First-principles data

[r²SCAN] V4Rh4Pt5 (I4/m): states at Fermi level with spin-orbit coupling = 0.74 per eV per atom, cohesive energy with spin-orbit coupling = 5.49 eV/atom
[r2SCAN+rVV10] Ba2AuAs3 (Fmmm): states at Fermi level with spin-orbit coupling = 0.32 per eV per atom
[r²SCAN] Cu2IrGa (P4/mmm): states at Fermi level with spin-orbit coupling = 0.25 per eV per atom
[r²SCAN] Au2ZnGa2 (P-3m1): states at Fermi level with spin-orbit coupling = 0.25 per eV per atom
[r²SCAN] Pd8Cu3Au8 (P-1): states at Fermi level with spin-orbit coupling = 0.37 per eV per atom
[r²SCAN] Sr2Au3AlSn4 (P-4m2): states at Fermi level with spin-orbit coupling = 0.24 per eV per atom
[r2SCAN+rVV10] Sc5SnTe5 (C2/m): states at Fermi level with spin-orbit coupling = 0.27 per eV per atom
[r2SCAN+rVV10] BaCdSbCl (P4/nmm): states at Fermi level with spin-orbit coupling = 0.014 per eV per atom
[r²SCAN] Ca4Al2Sn5 (P2/m): states at Fermi level with spin-orbit coupling = 0.28 per eV per atom
[r²SCAN] Ca5Zn2Sn5 (Immm): states at Fermi level with spin-orbit coupling = 0.25 per eV per atom
[r²SCAN] Sc2AuGa3 (P3m1): states at Fermi level with spin-orbit coupling = 0.20 per eV per atom
[r²SCAN] SrIr2In5 (Immm): states at Fermi level with spin-orbit coupling = 0.47 per eV per atom